In0.75Mo0.25N (space group No. 186), random-alloy phase by r2SCAN meta-GGA (remark: The cell didn't keep the structure that is given, since its atoms moved up to 1.2 Å from their sites, so its values are those of a distorted form) → mean In–N bond distance in the given structure 2.23 angstrom, mean Mo–N bond distance in the given structure 2.02 angstrom